{"formula": "hcp Ag", "sg": "P63/mmc", "case": "+2% uniaxial strain along [1-100]", "xc": "revPBE", "lowest optical phonon at the zone centre (negative if imaginary) [cm⁻¹]": 61.03}